Task: estimate the r²SCAN result for Pd₁₂Cr₃Mg (P4/mmm).
Answer: volume per atom 15 Å^3/atom

Task: estimate the r2SCAN+rVV10 result for Pt2Te2Se (R-3m).
Answer: 5d orbital population per Pt atom (occupied states) 8.7, DOS-weighted average of E − E_F over occupied Pt 5d states -3.90 eV, 5s orbital population per Te atom (occupied states) 1.9, DOS-weighted average of E − E_F over occupied Te 5s states -11.97 eV, 5p orbital population per Te atom (occupied states) 4.0 and DOS-weighted average of E − E_F over occupied Te 5p states -3.94 eV

Q: What does r²SCAN give for Pd2HfIn (Fm-3m)?
A: The calculated E_g is 0.0 eV.
Measurements on it find a band gap of 0 eV (Heusler, a metal, no gap).

Q: What does r²SCAN give for Zn₂Pt₅Pd₂ (C2/m)?
A: The volume per atom is 15 Å^3/atom.

Q: What does r²SCAN give for Ir₄La₂GeAs₃ (P4̄m2)?
A: The unscreened free-electron (Drude) plasma energy is 3.55 eV, the lowest unscreened intraband plasma energy over electric-field directions is 2.66 eV, the lowest plasmon energy ħω_pl is 17.84 eV, the solar-weighted absorptance of an optically thick sample is 50 %, the daylight transmission at 10 nm thickness is 32 % and the width of the hyperbolic frequency range is 0.00 eV.

Q: What does r2SCAN+rVV10 give for tetragonal HfO₂(100) on a tetragonal Cu₂ZnSnS₄(100) substrate?
A: The interfacial work of separation is 0.62 J/m2, the shortest nearest-neighbor distance across the interface is 1.69 Å and the interface dipole (ID) is -1.08 eV.

Q: What does r2SCAN+rVV10 give for cubic HfRu(110) on a rhombohedral InF₃(011̄2) substrate?
A: The shortest nearest-neighbor distance across the interface is 2.10 Å and the interface dipole (ID) is 0.135 eV.

Task: estimate the r²SCAN result for the 119Sn Mössbauer spectrum of K4MgZnSn2 (C2/m).
Answer: chemical isomer shift of tin relative to SnO₂ or CaSnO₃ 2.02 mm/s, nuclear quadrupole splitting of Sn -0.17 mm/s, electric field gradient (EFG) V_zz at tin nuclei 2.04 ×10²¹ V/m² and η_Q(Sn) 0.06